First-principles data

formula; symmetry; system; theory; remark; result
C14H24FeKN8; I4/m; -; r2SCAN+rVV10; -; "distance to the next valence band of its spin 0.00 eV; distance to the valence top of the other spin 0.58 eV"
C4HgMnN4S4; I-4; -; HSE06; -; computed band gap 3.46 eV
(212)-oriented Al3Fe surface; P4_2/mnm; no spin; r²SCAN; may be polar; surface energy 1.96 J/m2
Cl4Ge3S; Cc; -; r2SCAN+rVV10; -; volume 26.4 Å³/atom
O5V2; C2/m; at 300 K; r2SCAN+rVV10; -; "median free path (heat carriers) 22 nm; median speed (heat carriers) 3.3 km/s; median lifetime (heat carriers) 6.2 ps"
LaGaSi2; P-3m1; -; r²SCAN; -; "quadrupole coupling size (Ga) 4.70 MHz; highest NQR line (Ga) 2.35 MHz"
TaNb3As2P2; Cm; -; MACE-MPA-0 (machine-learned potential); -; lowest optical phonon at the zone centre (negative if imaginary) 108.6 cm⁻¹
(SiO2)0.862(B2O3)0.064(SrO)0.074 glass; -; -; r²SCAN; a learned potential made the glass; static dielectric constant 4.195
Ag2Hg7; P-31m; -; r²SCAN; -; volume 22.7 Å³/atom
(201)-oriented B2Cr3 surface; P4/mbm; -; the study of adsorption in HSE06 (starting from r2SCAN's structures); -; "adsorption energy of O by HSE06 -1.68 eV; adsorption energy of N by HSE06 -1.43 eV; adsorption energy of N less that of O by HSE06 0.245 eV"
BiInS; C2/m; -; r2SCAN + SOC; -; "valence spin splitting 0.00 meV; valence spin splitting coefficient α 0.00 eV Å; conduction spin splitting 0.00 meV; conduction spin splitting coefficient α 0.00 eV Å"
RhIn2; Fm-3m; -; PBEsol; doubtful; density of states within about 0.2 eV of the Fermi level 0.514 states/eV per atom
AgAsS2; R-3; n-type carriers; r2SCAN + SOC; -; "Seebeck coefficient at 900 K (doping 1e+18 per cm³) -724 μV/K; Seebeck coefficient at 900 K (doping 1e+19 per cm³) -527 μV/K; Seebeck coefficient at 900 K (doping 1e+20 per cm³) -327 μV/K; Seebeck coefficient at 900 K (doping 1e+21 per cm³) -116 μV/K"
Ag2FeSbO6; P21/c; -; r2SCAN+U shifted to the HSE06 gap; -; "computed onset above band gap 0.08 eV; onset of direct absorption at 10 per μm 1.70 eV; direct absorption at 589 nm 32 per μm; efficiency of an ideal solar cell 0.5 μm thick by direct absorption 27.7 %"
(110)-oriented Mn2TaTi3 surface; P4/mmm; 8.4 Å film; HSE06; doubtful: it includes the strain energy of another functional's geometry; surface energy 2.66 J/m2
BeHgSe2; Pna2_1; beryllium vacancy (V_Be); r2SCAN with HSE06 band edges; -; "transition level above valence band (+2/0) 0.40 eV; transition level below conduction band (+2/0) 1.51 eV; transition level above valence band (-1/-2) 0.78 eV; transition level below conduction band (-1/-2) 1.14 eV"